Simulation summary

Ti2RuO6 (P42/mnm) / r2SCAN / unit-cell volume 189.5 Å³ / number of formula units Z 2
ScSbS3 (P21/m) / HSE06 / unit-cell volume (10 atoms) 252.4 Å³
BaPdSb (P63/mmc) / r2SCAN / unit-cell volume 181.5 Å³ / number of formula units Z 2
Sr2HfBiO6 (P21/c) / SevenNet-l3i5 (machine-learned potential) / unit-cell volume 298.5 Å³ / number of formula units Z 2
Mg3RhZn (Pmmn) / r2SCAN / unit-cell volume 180.6 Å³ / number of atoms in the cell 10
SrZrN2 (R-3m) / r2SCAN / unit-cell volume (hexagonal axes) 174.8 Å³ / number of atoms in the cell 12 / volume per atom 14.57 Å³
ordered LiCl0.25I0.75 (P3m1) / LDA / unit-cell volume 214.3 Å³ / number of atoms in the cell 8 / volume per atom 26.78 Å³
dhcp Al / PBE / unit-cell volume 66.16 Å³ / number of atoms in the cell 4 / volume per atom 16.54 Å³
SrPbTiSnO6 (P4mm) / PBEsol / unit-cell volume 128.1 Å³ / number of formula units Z 1
CuSi2P2 (Cm) / r2SCAN / unit-cell volume 363.0 Å³ / number of atoms in the cell 20
Lu5In3 (P63/mcm) / PBE / unit-cell volume (Z = 2) 436.3 Å³
ZrMo2SiC4 (P3m1) / PET-OMAD-S (machine-learned potential) / unit-cell volume (Z = 1) 101.9 Å³ / volume per atom 12.74 Å³
GaAl4P2Sb3 (Cm) / SevenNet-l3i5 (machine-learned potential) / unit-cell volume 518.6 Å³ / number of atoms in the cell 20
ordered Hg0.75Zn0.25Se0.25S0.25Te0.5 (Cm) / PET-OMAD-S (machine-learned potential) / unit-cell volume 461.7 Å³ / number of atoms in the cell 16 / volume per atom 28.86 Å³
ordered Cd0.8Hg0.2Se (I-4) / HSE06 / unit-cell volume 582.7 Å³ / number of atoms in the cell 20
ordered Na0.5Li0.5NbO3 (R3) / PET-OMat-S (machine-learned potential) / unit-cell volume (hexagonal axes, 30 atoms) 359.2 Å³ / volume per atom 11.97 Å³